DFT results

Q: What does HSE06 give for LiPt4Ni2Pd2 (Imm2, #44)?
A: The volume of the conventional unit cell (Z = 2) is 255.0 Å³.

Task: estimate the PBEsol result for Ba3LaRuZnO8 (Amm2, #38).
Answer: volume of the conventional unit cell 419.2 Å³ and number of atoms in the cell 28

Task: estimate the r²SCAN result for Ti2GaAl2 (P4/m, #83).
Answer: volume of the conventional unit cell 157.3 Å³ and number of atoms in the cell 10

Q: What does LDA give for MoRh5 (P-62m)?
A: The volume of the conventional unit cell is 80.91 Å³ and the number of formula units Z is 1.

Task: estimate the PBEsol result for ordered Cs1.5K1.5As (R-3m, #166).
Answer: volume of the conventional unit cell (hexagonal axes, 24 atoms) 1198 Å³

Q: What does HSE06 give for Cs2TeBr6 (I4/mmm, #139)?
A: The volume of the conventional unit cell is 706.4 Å³, the number of atoms in the cell is 18 and the volume per atom is 39.24 Å³.

Q: What does r²SCAN give for Sr2CaRuSe6 (I4/m, #87)?
A: The volume of the conventional unit cell is 520.1 Å³, the number of atoms in the cell is 20 and the volume per atom is 26.01 Å³.

Task: estimate the r²SCAN result for GeSe2 (P3121, #152).
Answer: volume of the conventional unit cell 246.2 Å³, number of atoms in the cell 9 and volume per atom 27.35 Å³

Task: estimate the r²SCAN result for Pd2AgSn (P4/mmm, #123) (remark: doubtful: it relaxed to a cell whose proportions differ from the given one's by over 8%).
Answer: volume of the conventional unit cell (Z = 1) 67.59 Å³

Q: What does r²SCAN give for Mg3PdGa2Al3 (P-62m)?
A: The volume of the conventional unit cell (9 atoms) is 159.5 Å³ and the volume per atom is 17.72 Å³.

Task: estimate the PBE+U result for LiVW2O9 (P-3m1, #164).
Answer: volume of the conventional unit cell (Z = 1) 167.6 Å³

Q: What does r²SCAN+rVV10 give for Cs2LiYCl6 (P-3m1, #164)?
A: The volume of the conventional unit cell (10 atoms) is 289.7 Å³.